{"formula": "MnSnF₄", "sg": "P1̄", "xc": "r2SCAN+U", "maximum local magnetic moment [μ_B]": 4.25, "μ_0M [T]": 0.00, "FM stabilisation energy against the most favourable competing order [meV per magnetic atom]": -10}
{"formula": "Y₂Pt₃GaSi₄", "sg": "P4̄m2", "xc": "r²SCAN", "absorptive part of the interband relative permittivity at 3 eV": 15, "absorptive part of the interband relative permittivity at 5 eV": 8.3}